Simulation summary

Ti$_4$GeB$_4$N (space group #160), element: Ge | a learned potential, harmonic, on a structure that the potential relaxed and DFT didn't | first phononic band gap edge ratio from a machine-learned interatomic potential (upper/lower, 1 when there is no gap) 1.24 | vibrational zero-point energy calculated with a machine learning force field 85.4 meV per atom | MLIP vibrational entropy S$_{vib}$ at 298 K 138 J/(mol K) | average vibrational frequency of Ge from a machine-learning potential 161 cm^-1 | single-axis rms vibrational amplitude of germanium at 298 K with a machine learning interatomic potential 0.075 Å
HfTaN$_2$ (space group #194) | a learned potential, harmonic, on a structure that the potential relaxed and DFT didn't | first phononic band gap edge ratio from a machine-learned interatomic potential (upper/lower, 1 when there is no gap) 2.17 | vibrational zero-point energy calculated with a machine learning force field 63.4 meV per atom | MLIP vibrational entropy S$_{vib}$ at 298 K 85.6 J/(mol K)
CaCu5-type SrCu$_5$ (space group #191) | a learned potential, harmonic, on a structure that the potential relaxed and DFT didn't | first phononic band gap edge ratio from a machine-learned interatomic potential (upper/lower, 1 when there is no gap) 1 | vibrational zero-point energy calculated with a machine learning force field 26.0 meV per atom | MLIP vibrational entropy S$_{vib}$ at 298 K 221.4 J/(mol K)
InVTe3 (space group P21/m) | PET-OMat, harmonic, on a structure that the potential relaxed and DFT didn't | first phononic band gap edge ratio from a machine-learned interatomic potential (upper/lower, 1 when there is no gap) 1.21 | vibrational zero-point energy calculated with a machine learning force field 22.0 meV per atom | MLIP vibrational entropy S$_{vib}$ at 298 K 215.5 J/(mol K)
Cu2Be2GeO5 (space group Ibam) | PET-MAD, harmonic, on a structure that the potential relaxed and DFT didn't | first phononic band gap edge ratio from a machine-learned interatomic potential (upper/lower, 1 when there is no gap) 1 | vibrational zero-point energy calculated with a machine learning force field 84.5 meV per atom | MLIP vibrational entropy S$_{vib}$ at 298 K 165 J/(mol K)
LaAg$_8$In$_4$ (space group #140), element: La | a learned potential, harmonic, on a structure that the potential relaxed and DFT didn't | first phononic band gap edge ratio from a machine-learned interatomic potential (upper/lower, 1 when there is no gap) 1 | vibrational zero-point energy calculated with a machine learning force field 19.8 meV per atom | MLIP vibrational entropy S$_{vib}$ at 298 K 578 J/(mol K) | average vibrational frequency of La from a machine-learning potential 56 cm^-1 | single-axis rms vibrational amplitude of lanthanum at 298 K with a machine learning interatomic potential 0.138 Å
Ba2MoN2 (space group Pnma) | PET-MAD, harmonic, on a structure that the potential relaxed and DFT didn't | first phononic band gap edge ratio from a machine-learned interatomic potential (upper/lower, 1 when there is no gap) 1.1 | vibrational zero-point energy calculated with a machine learning force field 41.2 meV per atom | MLIP vibrational entropy S$_{vib}$ at 298 K 164.5 J/(mol K)
Ir2Au3 (space group Pmmn) | PET-MAD, harmonic, on a structure that the potential relaxed and DFT didn't | first phononic band gap edge ratio from a machine-learned interatomic potential (upper/lower, 1 when there is no gap) 1 | vibrational zero-point energy calculated with a machine learning force field 19.1 meV per atom | MLIP vibrational entropy S$_{vib}$ at 298 K 223.5 J/(mol K)
FeTa2Te6 (space group C2/m) | PET-OMat, harmonic, on a structure that the potential relaxed and DFT didn't | first phononic band gap edge ratio from a machine-learned interatomic potential (upper/lower, 1 when there is no gap) 1.05 | vibrational zero-point energy calculated with a machine learning force field 21.8 meV per atom | MLIP vibrational entropy S$_{vib}$ at 298 K 380.7 J/(mol K)
Sc$_9$Ta$_3$Mo$_8$Ge$_4$Si$_{12}$ (space group #6), element: Ge | a learned potential, harmonic, on a structure that the potential relaxed and DFT didn't | first phononic band gap edge ratio from a machine-learned interatomic potential (upper/lower, 1 when there is no gap) 1.03 | vibrational zero-point energy calculated with a machine learning force field 46.0 meV per atom | MLIP vibrational entropy S$_{vib}$ at 298 K 868 J/(mol K) | average vibrational frequency of Ge from a machine-learning potential 218 cm^-1 | single-axis rms vibrational amplitude of germanium at 298 K with a machine learning interatomic potential 0.060 Å
Ba$_4$CaGe (space group #129) | PET-MAD, harmonic, on a structure that the potential relaxed and DFT didn't | first phononic band gap edge ratio from a machine-learned interatomic potential (upper/lower, 1 when there is no gap) 1 | vibrational zero-point energy calculated with a machine learning force field 15.4 meV per atom | MLIP vibrational entropy S$_{vib}$ at 298 K 313.2 J/(mol K)
Ba$_2$Hf$_2$(O$_2$)F$_{10}$ (space group #12) | a learned potential, harmonic, on a structure that the potential relaxed and DFT didn't | first phononic band gap edge ratio from a machine-learned interatomic potential (upper/lower, 1 when there is no gap) 1.04 | vibrational zero-point energy calculated with a machine learning force field 51.3 meV per atom | MLIP vibrational entropy S$_{vib}$ at 298 K 411 J/(mol K)
Ag$_3$CuZnBeSi$_2$Se$_7$S (space group #1) | a learned potential, harmonic, on a structure that the potential relaxed and DFT didn't | first phononic band gap edge ratio from a machine-learned interatomic potential (upper/lower, 1 when there is no gap) 1.09 | vibrational zero-point energy calculated with a machine learning force field 36.1 meV per atom | MLIP vibrational entropy S$_{vib}$ at 298 K 560 J/(mol K)
BiMgAlS$_4$ (space group #126) | a learned potential, harmonic, on a structure that the potential relaxed and DFT didn't | first phononic band gap edge ratio from a machine-learned interatomic potential (upper/lower, 1 when there is no gap) 1.06 | vibrational zero-point energy calculated with a machine learning force field 42.4 meV per atom | MLIP vibrational entropy S$_{vib}$ at 298 K 205.1 J/(mol K)
TiPtCu2 (space group P21/m) | PET-OMat, harmonic, on a structure that the potential relaxed and DFT didn't | first phononic band gap edge ratio from a machine-learned interatomic potential (upper/lower, 1 when there is no gap) 1 | vibrational zero-point energy calculated with a machine learning force field 29.7 meV per atom | MLIP vibrational entropy S$_{vib}$ at 298 K 137.2 J/(mol K)
ZrVGe2 (space group P4/nmm) | PET-OMat, harmonic, on a structure that the potential relaxed and DFT didn't | first phononic band gap edge ratio from a machine-learned interatomic potential (upper/lower, 1 when there is no gap) 1 | vibrational zero-point energy calculated with a machine learning force field 34.2 meV per atom | MLIP vibrational entropy S$_{vib}$ at 298 K 121.2 J/(mol K)
YZr2N3 (space group P-3m1), element: N | a learned potential, harmonic, on a structure that the potential relaxed and DFT didn't | first phononic band gap edge ratio from a machine-learned interatomic potential (upper/lower, 1 when there is no gap) 1.58 | vibrational zero-point energy calculated with a machine learning force field 63.2 meV per atom | MLIP vibrational entropy S$_{vib}$ at 298 K 110.4 J/(mol K) | average vibrational frequency of N from a machine-learning potential 478 cm^-1 | single-axis rms vibrational amplitude of nitrogen at 298 K with a machine learning interatomic potential 0.061 Å
Sr$_4$CoN$_3$ (space group #12) | PET-OMat, harmonic, on a structure that the potential relaxed and DFT didn't | first phononic band gap edge ratio from a machine-learned interatomic potential (upper/lower, 1 when there is no gap) 1.11 | vibrational zero-point energy calculated with a machine learning force field 38.8 meV per atom | MLIP vibrational entropy S$_{vib}$ at 298 K 249.6 J/(mol K)
Ni$_2$Sb$_2$Te$_5$ (space group #8) | PET-MAD, harmonic, on a structure that the potential relaxed and DFT didn't | first phononic band gap edge ratio from a machine-learned interatomic potential (upper/lower, 1 when there is no gap) 1.24 | vibrational zero-point energy calculated with a machine learning force field 21.0 meV per atom | MLIP vibrational entropy S$_{vib}$ at 298 K 393.3 J/(mol K)
ErH2(BH4) (space group Pban) | PET-OMat, harmonic, on a structure that the potential relaxed and DFT didn't | first phononic band gap edge ratio from a machine-learned interatomic potential (upper/lower, 1 when there is no gap) 1.34 | vibrational zero-point energy calculated with a machine learning force field 181.5 meV per atom | MLIP vibrational entropy S$_{vib}$ at 298 K 88.8 J/(mol K)
gold (Au) (space group #225) | a learned potential, harmonic, on a structure that the potential relaxed and DFT didn't | first phononic band gap edge ratio from a machine-learned interatomic potential (upper/lower, 1 when there is no gap) 1 | vibrational zero-point energy calculated with a machine learning force field 18.0 meV per atom | MLIP vibrational entropy S$_{vib}$ at 298 K 46.2 J/(mol K) [experiment: standard entropy = 11.4 cal/(mol K) (298 K, third-law calorimetry)]
Zn$_3$O$_2$Se (space group #4) | PET-MAD, harmonic, on a structure that the potential relaxed and DFT didn't | first phononic band gap edge ratio from a machine-learned interatomic potential (upper/lower, 1 when there is no gap) 1.22 | vibrational zero-point energy calculated with a machine learning force field 48.5 meV per atom | MLIP vibrational entropy S$_{vib}$ at 298 K 161.4 J/(mol K)
Li2Sc3P3S (space group P3m1) | a learned potential, harmonic, on a structure that the potential relaxed and DFT didn't | first phononic band gap edge ratio from a machine-learned interatomic potential (upper/lower, 1 when there is no gap) 1 | vibrational zero-point energy calculated with a machine learning force field 50.9 meV per atom | MLIP vibrational entropy S$_{vib}$ at 298 K 195.3 J/(mol K)
LaNbSn$_2$ (space group #63) | PET-MAD, harmonic, on a structure that the potential relaxed and DFT didn't | first phononic band gap edge ratio from a machine-learned interatomic potential (upper/lower, 1 when there is no gap) 1.05 | vibrational zero-point energy calculated with a machine learning force field 20.1 meV per atom | MLIP vibrational entropy S$_{vib}$ at 298 K 176.8 J/(mol K)